First-principles data

At the r²SCAN level, Zn3Zr3C (Fd-3m, cubic) shows a superconducting pairing gap of 0.70 meV, a relative spread of the superconducting gap of 25 %, a London penetration depth λL of 140 nm, a coherence length in the superconducting state of 27 nm, a renormalized Sommerfeld coefficient γ0(1 + λep) of 24 mJ/(K² mol of formula units) and a DOS at EF summed over both spin channels of 0.87 per eV per atom.
According to PBEsol + SOC, Ga3PtBa4 (Pmm2, orthorhombic) has a superconducting pairing gap of 0.44 meV, a relative spread of the superconducting gap of 37 %, a London penetration depth λL of 120 nm, a coherence length in the superconducting state of 71 nm, a renormalized Sommerfeld coefficient γ0(1 + λep) of 29 mJ/(K² mol of formula units) and a DOS at EF summed over both spin channels of 0.85 per eV per atom.
According to r²SCAN, RhTa8 (I4/mmm, tetragonal) has a superconducting pairing gap of 0.20 meV, a relative spread of the superconducting gap of 43 %, a London penetration depth λL of 48 nm, a coherence length in the superconducting state of 320 nm, a renormalized Sommerfeld coefficient γ0(1 + λep) of 25 mJ/(K² mol of formula units) and a DOS at EF summed over both spin channels of 0.77 per eV per atom.
According to r²SCAN, Ga2AuPtLa (P4/nmm, tetragonal) has a superconducting pairing gap of 0.32 meV, a relative spread of the superconducting gap of 22 %, a London penetration depth λL of 56 nm, a coherence length in the superconducting state of 220 nm, a renormalized Sommerfeld coefficient γ0(1 + λep) of 10 mJ/(K² mol of formula units) and a DOS at EF summed over both spin channels of 0.51 per eV per atom.
At the r²SCAN level, Ca3Mg4In4 (Immm) shows a superconducting pairing gap of 0.035 meV, a London penetration depth λL of 62 nm, a coherence length in the superconducting state of 2300 nm, a renormalized Sommerfeld coefficient γ0(1 + λep) of 19 mJ/(K² mol of formula units), a DOS at EF summed over both spin channels of 0.53 per eV per atom and an ωp of 3.8 eV.
According to r²SCAN, Zr6ON (R32) has a superconducting pairing gap of 0.33 meV, a relative spread of the superconducting gap of 48 %, a London penetration depth λL of 120 nm, a coherence length in the superconducting state of 77 nm, a renormalized Sommerfeld coefficient γ0(1 + λep) of 22 mJ/(K² mol of formula units) and a DOS at EF summed over both spin channels of 0.76 per eV per atom.
According to PBEsol + SOC, In3BiTe2 (I4/mmm, tetragonal) has a superconducting pairing gap of 0.19 meV, a relative spread of the superconducting gap of 31 %, a London penetration depth λL of 46 nm, a coherence length in the superconducting state of 660 nm, a renormalized Sommerfeld coefficient γ0(1 + λep) of 8.3 mJ/(K² mol of formula units) and a DOS at EF summed over both spin channels of 0.37 per eV per atom.
At the PBEsol + SOC level, Ta2N (P-31m) shows a superconducting pairing gap of 0.039 meV, a London penetration depth λL of 60 nm, a coherence length in the superconducting state of 1900 nm, a renormalized Sommerfeld coefficient γ0(1 + λep) of 3.2 mJ/(K² mol of formula units), a DOS at EF summed over both spin channels of 0.33 per eV per atom and an ωp of 3.9 eV.